compound, symmetry, case, functional, remark, result
orthorhombic RbCa2GaO4, Cmcm, -, r2SCAN, -, average volume per atom 15.2 Å3/atom
hexagonal La2O3, P-3m1, Hf on La's site next to interstitial O, r2SCAN, the host may rearrange around Hf_La–O_i(-3), (-/3-) CTL above the VBM 4.45 eV